1. tetragonal AgCuZnSiSe4 (I-4, No. 82): SOGGA11 volume of the unit cell (Z = 2) 368.9 Å³, volume per atom 23.06 Å³
2. trigonal ordered W0.5Mo0.5Se0.75Te1.25 (P3m1, No. 156): rev-vdW-DF2 volume of the unit cell (12 atoms) 281.7 Å³, volume per atom 23.47 Å³
3. tetragonal ZrAgGe2 (P4/nmm, No. 129): r²SCAN volume of the unit cell 144.4 Å³, number of atoms in the cell 8, volume per atom 18.05 Å³
4. CaCl2-type CaBr2 (Pnnm): PET-OMat-S (machine-learned potential) volume of the unit cell 206.7 Å³, number of formula units Z 2
5. monoclinic PbLaAlS4 (P21, No. 4): r²SCAN volume of the unit cell (Z = 2) 344.8 Å³, volume per atom 24.63 Å³
6. rhombohedral ordered AlP0.5As0.5 (R3m, No. 160): rSCAN volume of the unit cell (hexagonal axes, 12 atoms) 259.8 Å³, volume per atom 21.65 Å³
7. tetragonal Ta3As (I-4, No. 82): r²SCAN volume of the unit cell (Z = 8) 547.8 Å³
8. cubic MgInBi (F-43m, No. 216): r²SCAN volume of the unit cell 351.5 Å³, number of formula units Z 4
9. cubic Ba2GaNbO6 (Fm-3m, No. 225): MACE-MPA-0+D3(BJ) (machine-learned potential) volume of the unit cell 533.4 Å³, number of atoms in the cell 40, volume per atom 13.33 Å³
10. LiCu2Sn (P63/mmc): r²SCAN volume of the unit cell (8 atoms) 119.8 Å³, volume per atom 14.98 Å³
11. monoclinic NaSbTe2 (Cc, No. 9): r²SCAN volume of the unit cell (Z = 4) 546.6 Å³, volume per atom 34.16 Å³
12. tetragonal Co3NiSi2 (P-4m2, No. 115): LDA volume of the unit cell (6 atoms) 69.36 Å³
13. tetragonal Y2Cu2O2TeS (P4mm, No. 99): r²SCAN volume of the unit cell (8 atoms) 134.9 Å³
14. K2CrCl4 (Cmce): r2SCAN+rVV10 volume of the unit cell 744.8 Å³, number of formula units Z 4, volume per atom 26.60 Å³
15. AuVC2O6 (R-3): PBE volume of the unit cell (hexagonal axes) 339.6 Å³, number of atoms in the cell 30
16. tetragonal SO2 (P43212, No. 96): PBEsol (remark: doubtful) volume of the unit cell (12 atoms) 238.8 Å³